V2NaSbO8 (C2/m)
functional: r2SCAN meta-GGA
electrons per atom (filled shells, V 3d): 2.9
band centre from the valence band top (filled shells, V 3d): -2.96 eV
electrons per atom (filled shells, Sb 5s): 0.6
band centre from the valence band top (filled shells, Sb 5s): -7.97 eV
electrons per atom (filled shells, Sb 5p): 1.0
band centre from the valence band top (filled shells, Sb 5p): -4.94 eV

Pd8ZnSi2 (C2/m)
functional: r2SCAN meta-GGA
electrons per atom (filled shells, Pd 4d): 9.4
band centre from the Fermi level (filled shells, Pd 4d): -3.08 eV
electrons per atom (filled shells, Zn 3d): 10
band centre from the Fermi level (filled shells, Zn 3d): -7.06 eV
electrons per atom (filled shells, Si 3p): 2.6
band centre from the Fermi level (filled shells, Si 3p): -4.75 eV